Calculations on n-type conduction in V3GaO9 (space group C2/c, monoclinic) with r2SCAN with spin–orbit coupling yield a peak relaxation-time-normalized power factor at 300 K of 7.4 ×10¹⁰ W/(m K² s), a peak relaxation-time-normalized power factor at 600 K of 9.5 ×10¹⁰ W/(m K² s) and a peak relaxation-time-normalized power factor at 900 K of 10 ×10¹⁰ W/(m K² s).